Calculated properties

r²SCAN gives Ca2H5Ni in Pmn21 a maximal altermagnetic spin-splitting energy of 0.14 eV, a mean altermagnetic spin-splitting energy ⟨ΔE⟩ of 0.040 eV and an energy by which the lowest altermagnetic ordering is favored over its best non-AM competitor of 2.7 meV per magnetic atom.
r2SCAN+U gives Co3MnF12 in C2/c a maximal altermagnetic spin-splitting energy of 0.45 eV, a mean altermagnetic spin-splitting energy ⟨ΔE⟩ of 0.166 eV and an energy by which the lowest altermagnetic ordering is favored over its best non-AM competitor of 9.4 meV per magnetic atom.